crystal  symmetry  functional  result
KCuBeCl4  I-4  r2SCAN  magnetic moment 0.00 μB/formula unit
RbKAgF4  Cmcm  r2SCAN  total magnetic moment per formula unit 0.99 μB